Simulation summary

At the vdW-DF-C09 level, SnSe (space group P21/m) (-3% uniaxial strain along [100], other dimensions held) (remark: doubtful: the gap is so narrow that the bands may be inverted) shows a m_h* (harmonic average over directions) of 0.100 mₑ. As measured, unstrained SnSe (orthorhombic, distorted NaCl, Pnma) has a hole mass of 0.15 m_e.

According to rev-vdW-DF2, HfZr2S5Te (space group P1) (+2% biaxial strain in the (001) plane, other dimensions held) has a m_h* (harmonic average over directions) of 0.746 mₑ, an elastic strain energy of 7.814 meV atom⁻¹ and an avg. in-plane stress (+ = tension) of 2.611 GPa.

According to GGA-PBEsol, TiGe2SiO8 (space group Cmmm) has a m_h* (harmonic average over directions) of 1.536 mₑ.

According to r2SCAN meta-GGA, PbSnSr2Br8 (space group C2/m) has a m_h* (harmonic average over directions) of 1.162 mₑ.

At the r2SCAN meta-GGA level, Cu2ZnGeSe4 (space group I-4) shows a m_h* (harmonic average over directions) of 0.154 mₑ.

According to GGA-PBEsol, Be3MgPo4 (space group P-43m) has a m_h* (harmonic average over directions) of 0.193 mₑ, a Hill shear modulus of 21.37 GPa, an E_VRH of 55.35 GPa, a highest Γ-point phonon frequency of the simulation cell of 452.8 cm-1, a ΔH_mix relative to BePo (F-43m) and MgPo (F-43m) of 58.57 meV atom⁻¹ and a Poisson's ratio (Voigt–Reuss–Hill average) of 0.295.

According to MS0, NaLuPoTe (space group R3m) (1 + 1 superlattice) has a m_h* (harmonic average over directions) of 0.259 mₑ.